Computed values

With r2SCAN, we obtain for Ni7Al3 in C2/m a total magnetic moment of 0.00 μB per formula unit.
With r2SCAN+rVV10, we obtain for brannerite-type cadmium metavanadate in C2/m, No. 12 a total magnetic moment of 0.00 μB per formula unit.
With HSE06, we obtain for Fe2Si in P-62m a total magnetic moment of 4.55 μB per formula unit.
With r2SCAN+rVV10, we obtain for CsSe6U2 in Immm, No. 71 (remark: the magnetic order is undecided) a total magnetic moment of 3.81 μB per formula unit.
Calculations on BaCdLa2O5 in I4/mcm, No. 140 with r2SCAN yield a total magnetic moment of 0.00 μB per formula unit.
With rVV10, we obtain for Hf3Se6Te2V in Pm, No. 6 (remark: another spin order may be lower) a total magnetic moment of 1.33 μB per formula unit.
Calculations on CuMn4Ru in P4/nmm, No. 129 with r2SCAN yield a total magnetic moment of 0.00 μB per formula unit.
Calculations on AlSbSe2Zn2 in Pmn21, No. 31 with r2SCAN+rVV10 yield a total magnetic moment of 0.00 μB per formula unit.
With r2SCAN+rVV10, we obtain for Hg5S4Se in P3m1, No. 156 a total magnetic moment of 0.00 μB per formula unit.
With HSEsol, we obtain for Cd6Mg14Se35TeZn14 in Cm, No. 8 a total magnetic moment of 0.00 μB per formula unit.
With rVV10, we obtain for manganese phosphorus triselenide (MnPSe3) in C2/m, No. 12 (remark: not the ground state) a total magnetic moment of 4.81 μB per formula unit.
With B3LYP, we obtain for Bi5GaGeO21Si5 in P1, No. 1 a total magnetic moment of 0.00 μB per formula unit.